Computed values

K2BaAcF8 [I-4m2] | r²SCAN | μ_F 0.13 μ_B
Ba2CuOsO6 [I4/mmm] | r2SCAN+U | μ_Cu 0.70 μ_B | μ_Os 0.84 μ_B
Na3ThTi2Te6 [C2/m] | r2SCAN+rVV10 | μ_Th 0.09 μ_B | μ_Ti 1.24 μ_B
HfZrN [P3m1] | r²SCAN | μ_Zr 0.04 μ_B
LaNi3Pt2 [Cmmm] | r²SCAN | μ_La -0.07 μ_B | μ_Pt 0.16 μ_B
LiCrH4 [I4_1/amd] | r²SCAN | μ_Cr 2.28 μ_B | μ_H -0.04 μ_B
Li2SrCoO4 [I-42m] | r2SCAN+U | μ_Co 3.02 μ_B | μ_O 0.36 μ_B
YTiFe11C [Imm2] | r²SCAN | μ_Y -0.17 μ_B | μ_Ti -1.04 μ_B | μ_C -0.15 μ_B
MgHf2Al3 [P6_3/mmc] | r²SCAN | μ_Hf 0.20 μ_B
KPuO(PO4) [C2/c] | r²SCAN | μ_Pu 3.45 μ_B
Cs2AcPu2O7 [I4/mmm] | r2SCAN+U | μ_Pu 3.08 μ_B
C18H14Cl2CoN4 [Pc] | r2SCAN+rVV10 | μ_Co 2.39 μ_B
LiTlRu2O8 [R-3] | r²SCAN | μ_Ru 0.39 μ_B
NiSO3·6H2O [R3] | r2SCAN+U+rVV10 | μ_Ni 1.75 μ_B
K3CdCr2Cl9 [P-3m1] | r2SCAN+U+rVV10 | μ_Cr 3.52 μ_B
K2TlNpBr6 [P2_1/c] | r2SCAN+rVV10 | μ_Np 3.76 μ_B
AgFeCr2O8 [P-3m1] | r2SCAN+U | μ_Fe 4.00 μ_B | μ_Cr 0.06 μ_B
Sr2LaUO6 [P2_1/c] | r2SCAN+U | μ_U 0.90 μ_B
Sc6Co5Pd [Cmmm] | r²SCAN | μ_Pd 0.10 μ_B
C2H12F4N2O2V [P21] | r2SCAN+U+rVV10 | μ_V 0.74 μ_B
Ni15PdGe4 [P4/mmm] | r²SCAN | μ_Pd 0.26 μ_B
TlCa2PuCl8 [P2/m] | r2SCAN+rVV10 | μ_Pu 4.70 μ_B
Ag3TcBr2F6 [C2/m] | r²SCAN | μ_Tc 1.44 μ_B | μ_Br -0.07 μ_B
L12 CrNi3 [Pm-3m] | r²SCAN | μ_Cr 2.56 μ_B | μ_Ni -0.18 μ_B
CsLiUTe3 [Cmcm] | r2SCAN+rVV10 | μ_U 2.15 μ_B
Fe6ZnP4 [Amm2] | r²SCAN | μ_Zn 0.03 μ_B
Ta3VMoSe10 [R3m] | r2SCAN+rVV10 | μ_V 1.11 μ_B
Cs2TlYbF6 [Fm-3m] | r²SCAN | μ_Yb 0.95 μ_B
Fe5Ge [Cmmm] | r²SCAN | μ_Ge -0.11 μ_B
TiMnCu4Al2 [P4/mmm] | r²SCAN | μ_Ti 0.16 μ_B | μ_Mn 3.82 μ_B
Y8RhCu2 [C2/m] | r²SCAN | μ_Rh 0.03 μ_B
Tl2HgNpCl6 [R3] | r2SCAN+rVV10 | μ_Np 2.86 μ_B